At the r²SCAN+rVV10 level, Cs6PdSb2 (No. 166) shows an energy above hull of 55 meV/atom, a cohesive energy of 2.09 eV/atom, a states at Fermi level of 0.03 per eV per atom, an unenhanced Sommerfeld coefficient of 0.72 mJ/(mol K²), a density of 4.79 g/cm³ and a formation energy with spin-orbit coupling of -0.460 eV/atom.